Calculations on MoPt3 (I4/mmm) with EAM (force field) yield a volume of the unit cell (8 atoms) of 122.8 Å³.